1. Rb3Hg2 in Immm, (001) surface: r2SCAN surface energy σ 0.11 J/m²
2. CrZr₂O₆ in P-1, triclinic, (110)-oriented surface: r2SCAN+U+rVV10 surface energy σ 1.23 J/m²
3. BiSb2Te4 in R-3m, (0001) surface: r2SCAN+D4 surface energy σ 0.15 J/m²
4. SrSmAlO₄ in Cmcm, orthorhombic, (001)-oriented surface: r2SCAN surface energy σ 1.34 J/m²
5. Be2Ge3O8 in Pmn21, (031) surface: r2SCAN surface energy σ 1.21 J/m²
6. PdAuF₅ in P-1, triclinic, (010)-oriented surface, outermost layer a half layer of Au, subsurface F: r2SCAN surface energy σ 0.35 J/m²
7. Bi7RhBr8 in P21/c, (012) surface: r2SCAN+rVV10 surface energy σ 0.16 J/m²
8. Sc₃Ni₃Zn in Cmcm, orthorhombic, (001)-oriented surface, spin-unpolarized: r2SCAN surface energy σ 1.68 J/m²
9. In2SeS5 in P1, (001) surface: r2SCAN+rVV10 surface energy σ 0.17 J/m²
10. LiB₂ in P6/mmm, hexagonal, (11-21)-oriented surface: r2SCAN surface energy σ 0.43 J/m²
11. Mg₃SnO in Pm-3m, cubic, (221)-oriented surface: r2SCAN surface energy σ 0.83 J/m²
12. FeNi₅ in P4/mmm, tetragonal, (110)-oriented surface, 5.2 Å thick film: PBEsol surface energy σ 2.70 J/m²
13. ordered LaP₀.₅As₀.₅ in R-3m, rhombohedral, (11-20)-oriented surface, 6.4 Å thick film: vdW-DF-C09 (remark: doubtful: it includes the strain energy of another functional's geometry) surface energy σ 1.51 J/m²
14. MgYAu₂Zn₂ in P-3m1, trigonal, (11-20)-oriented surface, 6.7 Å thick film: r2SCAN+D3(BJ) surface energy σ 1.52 J/m²
15. CaSnSe₂ in I4₁/amd, tetragonal, (100)-oriented surface: r2SCAN+rVV10 surface energy σ 0.39 J/m²
16. TlFeSe₂ in C2/m, monoclinic, (100)-oriented surface, 15.4 Å thick film: r2SCAN (remark: not the ground state; doubtful: it includes the strain energy of another functional's geometry) surface energy σ 0.21 J/m²